Computed values

## orthorhombic Mg3ZrSc2Pd6 (#71)
DFT-PBEsol results
lowest zone-centre optic mode frequency (negative when imaginary): 58.96 cm^-1

## monoclinic MgV2S4 (#12)
DFT (r2SCAN) results
remark: doubtful: a missing or small moment may come from starting with too little spin, or none
lowest zone-centre optic mode frequency (negative when imaginary): 129.7 cm^-1

## rhombohedral Sb2Te3 (#166), +2.4% [1-100]/[11-20] shear strain
MACE-MPA-0+D3(BJ) (machine-learned potential) results
lowest zone-centre optic mode frequency (negative when imaginary): 54.79 cm^-1

## In3Al2P2Sb3 (R3m), +3% biaxial strain in the (0001) plane
DFT (r2SCAN) results
lowest zone-centre optic mode frequency (negative when imaginary): 32.14 cm^-1

## trigonal Pb2MgS2Se (#164)
DFT-PBEsol results
lowest zone-centre optic mode frequency (negative when imaginary): 50.62 cm^-1
direction-averaged lattice contribution to the thermal conductivity at room temperature: 1.103 W/m-K
lattice thermal conductivity perpendicular to the c axis at room temperature: 1.081 W/m-K
lattice thermal conductivity in the c direction at room temperature: 1.146 W/m-K
isotropic average of the lattice thermal conductivity tensor at room temperature in the absence of isotopic disorder: 1.105 W/m-K

## cubic Nb3Sn, +2% [111] uniaxial strain
MACE-MPA-0 (machine-learned potential) results
lowest zone-centre optic mode frequency (negative when imaginary): 76.94 cm^-1

## MoMn2Si (Fm-3m)
DFT-PBEsol results
lowest zone-centre optic mode frequency (negative when imaginary): 205.9 cm^-1

## HfTe2 (P63mc), at 6 GPa
rVV10 results
lowest zone-centre optic mode frequency (negative when imaginary): 29.22 cm^-1

## half-Heusler ErPdBi
DFT (r2SCAN) results
lowest zone-centre optic mode frequency (negative when imaginary): 114.9 cm^-1

## orthorhombic TaW2MoAs4 (#38)
PET-MAD-S 1.6 (machine-learned potential) results
lowest zone-centre optic mode frequency (negative when imaginary): 76.05 cm^-1

## tetragonal Ni8Sn (#139), biaxially strained by -1.5% in the (001) plane
DFT-PBEsol results
lowest zone-centre optic mode frequency (negative when imaginary): 142.1 cm^-1

## monoclinic Al2Se3 (#9), +2% (001) biaxial strain, out-of-plane dimension fixed
DFT (r2SCAN) results
lowest zone-centre optic mode frequency (negative when imaginary): 55.40 cm^-1
average electronic part of the relative permittivity: 5.196
static refractive index n(0) averaged over directions: 2.280

## Mn4Zn3GaSi4 (Amm2), on the lattice of Mn4Zn3GaGe4
DFT (r2SCAN) results
lowest zone-centre optic mode frequency (negative when imaginary): 96.70 cm^-1

## BeLiVO4 (I-4), +1.5% biaxial strain in the (100) plane
DFT-PBEsol results
lowest zone-centre optic mode frequency (negative when imaginary): 213.1 cm^-1
average electronic part of the relative permittivity: 3.511
static refractive index n(0) averaged over directions: 1.874

## monoclinic Ti2V3C4 (#12), at a pressure of 4 GPa
DFT (r2SCAN) results
lowest zone-centre optic mode frequency (negative when imaginary): 223.8 cm^-1

## trigonal Ti2MnF9 (#164)
DFT (r2SCAN) results
lowest zone-centre optic mode frequency (negative when imaginary): -469.9 cm^-1

## hexagonal YGe2 (#191)
hybrid DFT (HSE06) results
lowest zone-centre optic mode frequency (negative when imaginary): 57.89 cm^-1

## rhombohedral Ta5Nb2 (#166)
PET-OMAD-S (machine-learned potential) results
lowest zone-centre optic mode frequency (negative when imaginary): 66.13 cm^-1

## orthorhombic BaSrCdAs2 (#36), -3% (001) biaxial strain, out-of-plane dimension fixed
DFT (r2SCAN) results
lowest zone-centre optic mode frequency (negative when imaginary): 63.75 cm^-1

## Al3BN2P2 (P-4m2), +0.8% biaxial strain in the (001) plane
HISS results
lowest zone-centre optic mode frequency (negative when imaginary): 196.9 cm^-1

## FeSi-type PdAl, biaxially strained by +2% in the (001) plane
MEAM (force field) results
lowest zone-centre optic mode frequency (negative when imaginary): 84.16 cm^-1

## rhombohedral CdZn6S7 (#160)
Stillinger-Weber (force field) results
lowest zone-centre optic mode frequency (negative when imaginary): 33.60 cm^-1

## SrCO3 (R3m), +1% uniaxial strain along [1-100]
hybrid DFT (HSE06) results
lowest zone-centre optic mode frequency (negative when imaginary): 86.00 cm^-1

## BaMg2Cu2 (I4/mmm)
DFT-PBEsol results
lowest zone-centre optic mode frequency (negative when imaginary): 95.50 cm^-1

## tetragonal ScZrGa (#107), lattice fixed to that of ScZrAl
DFT (r2SCAN) results
lowest zone-centre optic mode frequency (negative when imaginary): 143.1 cm^-1

## rhombohedral SnGe9 (#160)
MACE-MPA-0 (machine-learned potential) results
lowest zone-centre optic mode frequency (negative when imaginary): 41.32 cm^-1

## rhombohedral MoBr6 (#148), at a pressure of 8 GPa
r2SCAN+rVV10 results
lowest zone-centre optic mode frequency (negative when imaginary): 78.05 cm^-1

## CdSn4Te5 (I4)
DFT-PBEsol results
lowest zone-centre optic mode frequency (negative when imaginary): 16.91 cm^-1

## CaMg2Pt3 (P4/mmm)
PET-OMat-S (machine-learned potential) results
lowest zone-centre optic mode frequency (negative when imaginary): 60.76 cm^-1

## rhombohedral BiAlO3 (R3c), +0.8% biaxial strain in the (11-20) plane
DFT (r2SCAN) results
lowest zone-centre optic mode frequency (negative when imaginary): 71.02 cm^-1
average electronic part of the relative permittivity: 5.359
static refractive index n(0) averaged over directions: 2.315

## orthorhombic MoP (#63)
HISS results
lowest zone-centre optic mode frequency (negative when imaginary): -83.73 cm^-1

## hexagonal Pd5In (#189)
DFT-PBEsol results
lowest zone-centre optic mode frequency (negative when imaginary): 85.98 cm^-1
e-ph resistivity at room temperature (I ∥ ab): 9.277 micro-ohm cm
phonon-limited resistivity along the c axis at room temperature: 14.25 micro-ohm cm
electron-phonon coupling constant λ: 0.211
300 K electron mean free path: 14.67 nm